| formula | symmetry | system | functional | remark | result |
|---|---|---|---|---|---|
| TiGeO4 | P21/c | interstitial H atom, in the growth that favours it most | r2SCAN with HSE06 band edges | further charges may be stable | formation energy with Fermi level at valence band top (charge +1) -1.78 eV; formation energy with Fermi level at valence band top (charge 0) 1.25 eV |
| Pt5Ge | P-1 | - | DFT-r2SCAN | - | resistivity times mean free path along worst axis 10.9 ×10⁻¹⁶ Ω m² |